Calculations on a substitutional O impurity at the N site (O_N) in tetragonal InAlN2 [I-42d] with DFT-HSE06 yield a (+1/0) charge transition level above the VBM of 2.51 eV and a (+1/0) charge transition level below the CBM of 0.03 eV.
With r²SCAN+DMFT at 600 K with a fixed double counting, we obtain for hexagonal YCo3B2 [P6/mmm] (double counting: fixed, kelvin: 600) a magnetic-ion share of the DMFT DOS at the gap edge where that share is smaller (0 if gapless or if a wide band sets the gap) of 0.00 %.
With DFT-r2SCAN, we obtain for rhombohedral ZnSc2GeO6 [R3] an energy above the convex hull of 63 meV atom⁻¹, an energy of cohesion of 5.81 eV atom⁻¹ and a crystal density of 4.99 g/cm3.
With DFT-r2SCAN, we obtain for orthorhombic Nb12RhSn3 [Pmmm] a R(450 nm) of 56 %, a R(550 nm) of 62 %, a R(633 nm) of 65 % and a R(650 nm) of 65 %.
With r²SCAN+rVV10 shifted to the HSE06 gap, we obtain for orthorhombic AgSbSe [Pnma] a n (E ∥ a, λ = 589 nm) of 3.50, a refractive index along the b axis at 589 nm of 3.28 and a nc(589 nm) of 3.47.
With r²SCAN + spin-orbit coupling, we obtain for electrons in orthorhombic Ca3MgO4 [Cmmm] a (PF/τ)_max (300 K, abs(S) ≥ 100 μV/K) of 6.7 ×10¹⁰ W/(m K² s) and a (PF/τ)_max (600 K, abs(S) ≥ 100 μV/K) of 26 ×10¹⁰ W/(m K² s).
With r²SCAN+rVV10, we obtain for Y4SbAs2Te [P2/m] a NN Y–As separation of 2.88 angstrom, a NN Y–Sb separation of 3.07 angstrom and a NN Y–Te separation of 3.10 angstrom.
Calculations on monoclinic MgY2F8 [C2/m] (uniaxial [010] strain of +3%, laterally clamped) with HSE06+BSE yield an exciton binding energy (lowest direct state) of 2.269 eV, a first bright exciton energy EX of 7.537 eV and a real part of the complex refractive index at 589 nm with excitonic effects of 1.580.
With r²SCAN+rVV10, we obtain for C8H5CrNO3 [P21/c] an energy above the convex hull of 422 meV atom⁻¹, an energy of cohesion of 5.29 eV atom⁻¹ and a crystal density of 1.84 g/cm3.
Calculations on rhombohedral U2SbTe [R-3m] with r²SCAN+rVV10 yield a crystal density of 9.84 g/cm3, an energy relative to the most stable decomposition products of 10 meV atom⁻¹, an energy of cohesion of 5.11 eV atom⁻¹ and a Fermi-level density of states of 0.70 per eV per atom.
With r²SCAN+rVV10, we obtain for monoclinic Cs3Sm2TbS6 [C2/m] a mean atomic volume of 30 Å³ per atom.
With DFT-r2SCAN, we obtain for orthorhombic MnPt3Co2 [Pmm2] an enthalpy of formation of -0.2 eV atom⁻¹.
With DFT-r2SCAN, we obtain for tetragonal MnNi6As [P4/mmm] a shear modulus G of 87.7 GPa, an elastic modulus (E) of 228 GPa, a Poisson's ratio (μ) of 0.30, a crystal density of 8.92 g/cm3, a hydrostatic bulk modulus of 191 GPa and a universal anisotropic index of 0.51.
With DFT-PBEsol, we obtain for hexagonal ScTa2Zn6 [P6/mmm] a mean atomic volume of 15 Å³ per atom.
Calculations on orthorhombic NbW2CN2 [Amm2] with DFT (LDA) (remark: doubtful: it includes the strain energy of another functional's geometry) yield an enthalpy of formation of -0.7 eV atom⁻¹.
Calculations on orthorhombic Ti8SnGeN4O2 [Imm2] ((001) plane strained biaxially by -2.4%) with DFT-r2SCAN yield a mean atomic volume of 11 Å³ per atom.
Calculations on hexagonal Pd2PTe2 [P63/mmc] with r²SCAN+rVV10 yield a density of states at the Fermi level with spin-orbit coupling of 0.53 per eV per atom.
Calculations on tetragonal Sc2Cr2Ge2C [I4/mmm] with DFT-r2SCAN yield a logarithmic volume derivative of the magnetic moment of 1.36 and a hydrostatic bulk modulus of 99.5 GPa.
With DFT-r2SCAN, we obtain for monoclinic Zr2Pt4Zn3 [C2/m] an interband ε2 at 0.5 eV of 49, an interband ε2 at 0.75 eV of 40, an interband ε2 at 1 eV of 32, an interband ε2 at 1.25 eV of 27, an interband ε2 at 1.5 eV of 27 and an interband ε2 at 2 eV of 23.
With DFT-HSE06, we obtain for CeCdAsN [P4/nmm] a theoretical smallest valence-to-conduction band separation at the same k-point of 0.82 eV, a theoretical band gap with SOC of 0.64 eV and a theoretical SOC-corrected minimum direct gap of 0.64 eV.
Calculations on orthorhombic Pu2Au3Al4Si2 [Cmmm] with DFT-r2SCAN yield an occupation n_6d per Pu atom of 2.5, a centroid of the occupied Pu 6d PDOS (EF = 0) of -3.08 eV, an occupation n_5f per Pu atom of 5.4, a centroid of the occupied Pu 5f PDOS (EF = 0) of -1.12 eV, an occupation n_5d per Au atom of 9.5 and a centroid of the occupied Au 5d PDOS (EF = 0) of -6.04 eV.
Calculations on monoclinic NbPtS3Se [Pm] with GFN1-xTB (tight binding) (remark: doubtful: it relaxed to a cell whose proportions differ from the given one's by over 8%) yield an electronic density of states near the Fermi level (within about 0.4 eV) of 0.646 states/eV per atom.
Calculations on a (0 0 1)-oriented surface of tetragonal VCr2 [I4/mmm] (d_slab = 4.3 Å) with DFT-r2SCAN (remark: doubtful) yield an electronic density of states near the Fermi level (within about 0.2 eV) of 0.906 states/eV per atom, a spin polarisation of the electronic states near the Fermi level of -37.05 % and a maximum local spin moment of 3.662 μ_B.
With DFT-r2SCAN, we obtain for tetragonal Ti2FeCo [P4/mmm] a zz component of the Ti electric-field-gradient tensor in its principal axis system of 0.75 ×10²¹ V/m², a ηQ(Ti) of 0.88, a size of the Ti NMR quadrupolar coupling CQ of 4.49 MHz, a highest nuclear quadrupole resonance frequency of titanium of 0.883 MHz, a zz component of the Fe electric-field-gradient tensor in its principal axis system of -0.95 ×10²¹ V/m² and a ηQ(Fe) of 0.00.
With DFT-r2SCAN, we obtain for hexagonal Nb2Fe3Ga [P63/mmc] an ε1 at 633 nm of 0.31 and an imaginary permittivity ε″ at 633 nm of 26.
Calculations on a substitutional S impurity at the F site (S_F) in rutile magnesium fluoride [P42/mnm] with DFT-HSE06 (remark: further charges may be stable) yield an emission FWHM at room temperature for hole capture in charge state -1 of 0.78 eV.
Calculations on tetragonal NaLa5Te8 [I-4] with DFT-r2SCAN yield a crystal density of 6.27 g/cm3, an energy relative to the most stable decomposition products of 4 meV atom⁻¹ and an energy of cohesion of 4.60 eV atom⁻¹.
With r²SCAN with HSE06 band edges, we obtain for a substitutional Mn impurity at the Ga site (Mn_Ga) in rhombohedral GaAl7O12 [R-3] a ZPL of the conduction-band-to-defect transition (initial charge state +1) of 4.16 eV, a relaxation energy for electron capture in charge state +1 of 1.40 eV, a ⟨ħω⟩ (e⁻ capture, initial q = +1) of 88 meV, a lower-bound Huang-Rhys factor for capture of an electron by the defect with charge +1 of 15.8, a configuration-coordinate crossing-point barrier for electron capture by the +1 charge state of 1.37 eV and a peak emission energy Eem for electron capture at charge +1 (if radiative) of 2.77 eV.
With r²SCAN+rVV10, we obtain for a (10-10)-oriented surface of hexagonal manganese monogermanide [P6/mmm] (d_slab = 11.6 Å) (remark: doubtful: it includes the strain energy of another functional's geometry) a surface energy σ of 1.6 J/m2.
Calculations on hexagonal lithium monoboride [P63/mmc] with DFT-r2SCAN yield a worst-axis ρ0λ of 61.1 ×10⁻¹⁶ Ω m².
Calculations on tetragonal La2NiPt4As3 [P-4m2] with DFT-r2SCAN yield a density of states at the Fermi level with spin-orbit coupling of 0.61 per eV per atom.
With r²SCAN+rVV10, we obtain for triclinic C13H11Cl3O2S4Zn [P-1] a NN H–C separation of 1.08 angstrom, a NN C–O separation of 1.29 angstrom, a minimum C–C interatomic distance of 1.37 angstrom, a NN C–S separation of 1.68 angstrom, a NN C–Cl separation of 1.77 angstrom and a NN Zn–O separation of 1.96 angstrom.